Calculated properties

crystal; space group; method; remark; net magnetic moment per formula unit [μB]
Na3Dy5Cl18; Pm; r²SCAN; 4f moments left out; 0.00
rhodium titanium vanadium oxide RhTiVO6; P4_2nm, No. 102; r²SCAN+U; -; 0.00